Calculated properties

According to r2SCAN, orthorhombic Ti₆CuN₄ (space group Cmcm, no. 63) has an electrons per atom (filled shells, Cu 3d) of 9.6, a band centre from the Fermi level (filled shells, Cu 3d) of -3.76 eV, an electrons per atom (filled shells, Ti 3d) of 2.7, a band centre from the Fermi level (filled shells, Ti 3d) of -2.91 eV, an electrons per atom (filled shells, N 2p) of 4.2 and a band centre from the Fermi level (filled shells, N 2p) of -5.46 eV.

According to r2SCAN, orthorhombic GaY₄S₂ (space group Cmcm, no. 63) has an electrons per atom (filled shells, S 3p) of 4.6 and a band centre from the Fermi level (filled shells, S 3p) of -5.23 eV.

At the r2SCAN level, orthorhombic Pt₅Ce₃Si (space group Imma, no. 74) shows an electrons per atom (filled shells, Ce 5d) of 2.3, a band centre from the Fermi level (filled shells, Ce 5d) of -2.98 eV, an electrons per atom (filled shells, Ce 4f) of 1.1, a band centre from the Fermi level (filled shells, Ce 4f) of -0.60 eV, an electrons per atom (filled shells, Pt 5d) of 8.9 and a band centre from the Fermi level (filled shells, Pt 5d) of -3.45 eV.

At the r2SCAN level, tetragonal Zn₄LaBa₃ (space group P4/mmm, no. 123) shows an electrons per atom (filled shells, Ba 5p) of 6.0, a band centre from the Fermi level (filled shells, Ba 5p) of -14.10 eV, an electrons per atom (filled shells, La 5d) of 2.9, a band centre from the Fermi level (filled shells, La 5d) of -1.48 eV, an electrons per atom (filled shells, La 4f) of 0.2 and a band centre from the Fermi level (filled shells, La 4f) of -0.81 eV.

At the r2SCAN level, tetragonal RuMgSi (space group P4/nmm, no. 129) shows an electrons per atom (filled shells, Ru 4d) of 7.8, a band centre from the Fermi level (filled shells, Ru 4d) of -2.39 eV, an electrons per atom (filled shells, Si 3p) of 3.2 and a band centre from the Fermi level (filled shells, Si 3p) of -3.28 eV.

According to r2SCAN, hexagonal InY₄N₂S (space group P6̄m2, no. 187) has an electrons per atom (filled shells, N 2p) of 4.1, a band centre from the Fermi level (filled shells, N 2p) of -3.70 eV, an electrons per atom (filled shells, S 3p) of 4.7 and a band centre from the Fermi level (filled shells, S 3p) of -4.62 eV.

At the r2SCAN level, hexagonal Sn₃Zn₆Ca₂ (space group P6̄2m, no. 189) shows an electrons per atom (filled shells, Zn 3d) of 10, a band centre from the Fermi level (filled shells, Zn 3d) of -7.66 eV, an electrons per atom (filled shells, Sn 5s) of 1.7, a band centre from the Fermi level (filled shells, Sn 5s) of -7.85 eV, an electrons per atom (filled shells, Sn 5p) of 4.1 and a band centre from the Fermi level (filled shells, Sn 5p) of -2.77 eV.

At the r2SCAN level, Rb2OsO2F4 (space group C2/m) shows an electrons per atom (filled shells, F 2p) of 5.6 and a band centre from the valence band top (filled shells, F 2p) of -4.26 eV.

According to r2SCAN, tetragonal AlRu₅Sc₂B₂ (space group P4/mbm, no. 127) has an electrons per atom (filled shells, B 2p) of 2.4 and a band centre from the Fermi level (filled shells, B 2p) of -3.87 eV.

At the r²SCAN+rVV10 level, tetragonal ThAgNaBr₆ (space group P4₂nm, no. 102) shows an electrons per atom (filled shells, Ag 4d) of 9.9, a band centre from the valence band top (filled shells, Ag 4d) of -1.76 eV, an electrons per atom (filled shells, Th 6d) of 2.1, an electrons per atom (filled shells, Th 5f) of 0.6, a band centre from the valence band top (filled shells, Th 5f) of -1.41 eV and an electrons per atom (filled shells, Br 4p) of 5.4.

At the r²SCAN+U level, rhombohedral CrFeF₆ (space group R3̄, no. 148) shows an electrons per atom (filled shells, Fe 3d) of 5.5, a band centre from the valence band top (filled shells, Fe 3d) of -6.30 eV, an electrons per atom (filled shells, Cr 3d) of 3.8, a band centre from the valence band top (filled shells, Cr 3d) of -2.00 eV, an electrons per atom (filled shells, F 2p) of 5.6 and a band centre from the valence band top (filled shells, F 2p) of -3.60 eV.

According to r²SCAN+rVV10, Cs2AcScTe4 (space group P2/m) has an electrons per atom (filled shells, Cs 5p) of 6.0, a band centre from the valence band top (filled shells, Cs 5p) of -8.69 eV, an electrons per atom (filled shells, Sc 3d) of 1.6, a band centre from the valence band top (filled shells, Sc 3d) of -1.59 eV, an electrons per atom (filled shells, Ac 6d) of 1.9 and an electrons per atom (filled shells, Ac 5f) of 0.4.

At the r2SCAN level, CaFeOSe (space group Pnma) shows an electrons per atom (filled shells, Fe 3d) of 6.3, a band centre from the valence band top (filled shells, Fe 3d) of -2.93 eV, an electrons per atom (filled shells, O 2p) of 5.3, a band centre from the valence band top (filled shells, O 2p) of -4.92 eV, an electrons per atom (filled shells, Se 4p) of 5.2 and a band centre from the valence band top (filled shells, Se 4p) of -3.14 eV.

According to r2SCAN, trigonal Zn₂Au₂Ca₃As₄ (space group P3̄m1, no. 164) has an electrons per atom (filled shells, Au 5d) of 9.6, a band centre from the Fermi level (filled shells, Au 5d) of -5.53 eV, an electrons per atom (filled shells, Zn 3d) of 10, a band centre from the Fermi level (filled shells, Zn 3d) of -8.06 eV, an electrons per atom (filled shells, As 4s) of 1.8 and a band centre from the Fermi level (filled shells, As 4s) of -11.70 eV.

According to r2SCAN, Ni2RuS4 (space group Imma) has an electrons per atom (filled shells, Ni 3d) of 8.6, a band centre from the Fermi level (filled shells, Ni 3d) of -2.45 eV, an electrons per atom (filled shells, Ru 4d) of 6.8, a band centre from the Fermi level (filled shells, Ru 4d) of -2.86 eV, an electrons per atom (filled shells, S 3p) of 4.5 and a band centre from the Fermi level (filled shells, S 3p) of -4.47 eV.

According to r2SCAN, orthorhombic CuIr₂B (space group Cmcm, no. 63) has an electrons per atom (filled shells, Ir 5d) of 7.9, a band centre from the Fermi level (filled shells, Ir 5d) of -3.62 eV, an electrons per atom (filled shells, Cu 3d) of 9.7, a band centre from the Fermi level (filled shells, Cu 3d) of -2.81 eV, an electrons per atom (filled shells, B 2p) of 2.5 and a band centre from the Fermi level (filled shells, B 2p) of -5.55 eV.